DFT results

formula	symmetry	system	method	remark	κel (DMFT, PM phase, T = 600 K) [W m⁻¹ K⁻¹]
As3GaMn2Sr	R3m, no. 160	j: 1.1, double counting: fixed, bands: r2scan, kelvin: 600	r²SCAN+DMFT at 600 K with J = 1.1 eV and a fixed double counting	with mostly assumed scattering	1.6